Computed values

With the Bethe-Salpeter equation (on r2SCAN's bands), we obtain for Cs3SbF6 (space group R3) (gap: G0W0) a BSE binding energy of the lowest singlet exciton of 2.014 eV, an energy offset ΔE of the lowest optically bright exciton from the lowest singlet state of 0.000 meV, an E(first non-dark singlet) − E(S_1) of 0.000 meV, a total oscillator strength of the lowest bright exciton of 1.26 per nm³, an oscillator strength of the first bright exciton along its strongest polarization direction of 3.8 per nm³ and a singlet–triplet energy gap ΔE_ST of 978.6 meV.

Calculations on triclinic As9Cl26Sb (space group P1) with the Bethe-Salpeter equation (on r2SCAN's bands) yield a BSE binding energy of the lowest singlet exciton of 0.857 eV, a singlet–triplet energy gap ΔE_ST of 323.1 meV, an oscillator strength of the first bright exciton along its strongest polarization direction of 0.7 per nm³, a total oscillator strength of the lowest bright exciton of 0.23 per nm³, an E(first non-dark singlet) − E(S_1) of 451 meV and an energy offset ΔE of the lowest optically bright exciton from the lowest singlet state of 451 meV.

With the Bethe-Salpeter equation (on r2SCAN's bands), we obtain for orthorhombic Ba2GeTe4 (space group Ama2) a BSE binding energy of the lowest singlet exciton of 0.117 eV and an E(first non-dark singlet) − E(S_1) of 117 meV.

Calculations on monoclinic Cl24Li6NaPb8 (space group C2) with the Bethe-Salpeter equation (on r2SCAN's bands) yield a BSE binding energy of the lowest singlet exciton of 0.586 eV and a singlet–triplet energy gap ΔE_ST of 56.6 meV.